DFT results

At the r2SCAN meta-GGA level, K₂MgH₄ in I4/mmm shows a principal EFG component Vzz at the K site of 0.012 ×10²¹ V/m², a (Vxx − Vyy)/Vzz at the K site of 0.00, a magnitude of the K quadrupole coupling constant of 0.018 MHz, a highest zero-field quadrupole resonance frequency of the K nuclei of 0.009 MHz, a principal EFG component Vzz at the Mg site of -0.59 ×10²¹ V/m² and a (Vxx − Vyy)/Vzz at the Mg site of 0.00.

At the r2SCAN meta-GGA level, Ti₄Zn₅Ga in C2/m shows a principal EFG component Vzz at the Ga site of 9.15 ×10²¹ V/m², a (Vxx − Vyy)/Vzz at the Ga site of 0.67, a magnitude of the Ga quadrupole coupling constant of 37.8 MHz and a highest zero-field quadrupole resonance frequency of the Ga nuclei of 20.3 MHz.

At the r2SCAN+rVV10 level, AgCu₂SnTe₄ in I4̄2m shows a principal EFG component Vzz at the Sn site of -1.59 ×10²¹ V/m², a (Vxx − Vyy)/Vzz at the Sn site of 0.00, a principal EFG component Vzz at the Te site of 37.1 ×10²¹ V/m² and a (Vxx − Vyy)/Vzz at the Te site of 0.04.

At the r2SCAN+rVV10 level, CaPbCdBr6 in P-31c shows a principal EFG component Vzz at the Cd site of -0.148 ×10²¹ V/m², a (Vxx − Vyy)/Vzz at the Cd site of 0.00, a principal EFG component Vzz at the Br site of 17.4 ×10²¹ V/m², a (Vxx − Vyy)/Vzz at the Br site of 0.92, a magnitude of the Br quadrupole coupling constant of 130 MHz and a highest zero-field quadrupole resonance frequency of the Br nuclei of 73.4 MHz.

At the r2SCAN meta-GGA level, Sc₂ZrCo in Imm2 shows a principal EFG component Vzz at the Zr site of 10.6 ×10²¹ V/m², a (Vxx − Vyy)/Vzz at the Zr site of 0.22, a magnitude of the Zr quadrupole coupling constant of 45.2 MHz, a highest zero-field quadrupole resonance frequency of the Zr nuclei of 13.4 MHz, a principal EFG component Vzz at the Co site of -3.72 ×10²¹ V/m² and a (Vxx − Vyy)/Vzz at the Co site of 0.26.

At the r2SCAN meta-GGA level, HfTi4Al in Cmmm shows a principal EFG component Vzz at the Hf site of 1.09 ×10²¹ V/m², a (Vxx − Vyy)/Vzz at the Hf site of 0.55, a magnitude of the Hf quadrupole coupling constant of 89.2 MHz, a highest zero-field quadrupole resonance frequency of the Hf nuclei of 18.5 MHz, a principal EFG component Vzz at the Al site of 1.23 ×10²¹ V/m² and a (Vxx − Vyy)/Vzz at the Al site of 0.08.

At the r2SCAN meta-GGA level, La₅RuAg in C2/c shows a principal EFG component Vzz at the Ru site of -14.2 ×10²¹ V/m², a (Vxx − Vyy)/Vzz at the Ru site of 0.79, a magnitude of the Ru quadrupole coupling constant of 158 MHz, a highest zero-field quadrupole resonance frequency of the Ru nuclei of 43.2 MHz, a principal EFG component Vzz at the Ag site of -4.68 ×10²¹ V/m² and a (Vxx − Vyy)/Vzz at the Ag site of 0.70.

At the r2SCAN meta-GGA level, Ag₅ZnGa in P4/mmm shows a principal EFG component Vzz at the Ga site of -1.37 ×10²¹ V/m², a (Vxx − Vyy)/Vzz at the Ga site of 0.00, a magnitude of the Ga quadrupole coupling constant of 5.66 MHz and a highest zero-field quadrupole resonance frequency of the Ga nuclei of 2.83 MHz.

At the r2SCAN meta-GGA level, Ba₈RhPdAg₂ in P2/m shows a principal EFG component Vzz at the Ag site of 2.50 ×10²¹ V/m² and a (Vxx − Vyy)/Vzz at the Ag site of 0.60.

At the r2SCAN+rVV10 level, BaCaSe₂ in R3̄m shows a principal EFG component Vzz at the Ba site of -3.89 ×10²¹ V/m², a (Vxx − Vyy)/Vzz at the Ba site of 0.00, a magnitude of the Ba quadrupole coupling constant of 22.2 MHz, a highest zero-field quadrupole resonance frequency of the Ba nuclei of 11.1 MHz, a principal EFG component Vzz at the Ca site of 0.57 ×10²¹ V/m² and a (Vxx − Vyy)/Vzz at the Ca site of 0.00.

According to r2SCAN meta-GGA, Sr₂CuMnO₃S in P4/nmm has a principal EFG component Vzz at the Cu site of -0.04 ×10²¹ V/m², a (Vxx − Vyy)/Vzz at the Cu site of 0.00, a magnitude of the Cu quadrupole coupling constant of 0.235 MHz, a highest zero-field quadrupole resonance frequency of the Cu nuclei of 0.117 MHz, a principal EFG component Vzz at the Mn site of -3.11 ×10²¹ V/m² and a (Vxx − Vyy)/Vzz at the Mn site of 0.00.

According to r2SCAN+U, K₂MgPu₃O₁₂ in P1̄ has a principal EFG component Vzz at the K site of 0.31 ×10²¹ V/m², a (Vxx − Vyy)/Vzz at the K site of 0.79, a magnitude of the K quadrupole coupling constant of 0.445 MHz, a highest zero-field quadrupole resonance frequency of the K nuclei of 0.244 MHz, a principal EFG component Vzz at the Mg site of 0.54 ×10²¹ V/m² and a (Vxx − Vyy)/Vzz at the Mg site of 0.89.

At the r2SCAN meta-GGA level, GeB₂S₄ in Cccm shows a principal EFG component Vzz at the Ge site of 2.18 ×10²¹ V/m², a (Vxx − Vyy)/Vzz at the Ge site of 0.47, a magnitude of the Ge quadrupole coupling constant of 10.4 MHz, a highest zero-field quadrupole resonance frequency of the Ge nuclei of 1.69 MHz, a principal EFG component Vzz at the B site of -0.057 ×10²¹ V/m² and a (Vxx − Vyy)/Vzz at the B site of 0.83.

At the r2SCAN+rVV10 level, BaLaMnTe4 in P21/m shows a principal EFG component Vzz at the Ba site of 3.69 ×10²¹ V/m², a (Vxx − Vyy)/Vzz at the Ba site of 0.60, a magnitude of the Ba quadrupole coupling constant of 21.1 MHz, a highest zero-field quadrupole resonance frequency of the Ba nuclei of 11.1 MHz, a principal EFG component Vzz at the La site of 4.09 ×10²¹ V/m² and a (Vxx − Vyy)/Vzz at the La site of 0.42.

At the r2SCAN meta-GGA level, Nb₂Ir₂Au in P4/mbm shows a principal EFG component Vzz at the Nb site of 10.6 ×10²¹ V/m², a (Vxx − Vyy)/Vzz at the Nb site of 0.49, a magnitude of the Nb quadrupole coupling constant of 82.0 MHz and a highest zero-field quadrupole resonance frequency of the Nb nuclei of 13.4 MHz.

According to r2SCAN+rVV10, BaAc₂I₈ in C2/m has a principal EFG component Vzz at the Ba site of 10.2 ×10²¹ V/m², a (Vxx − Vyy)/Vzz at the Ba site of 0.44, a magnitude of the Ba quadrupole coupling constant of 58.3 MHz, a highest zero-field quadrupole resonance frequency of the Ba nuclei of 30.1 MHz, a principal EFG component Vzz at the Ac site of -9.13 ×10²¹ V/m² and a (Vxx − Vyy)/Vzz at the Ac site of 0.92.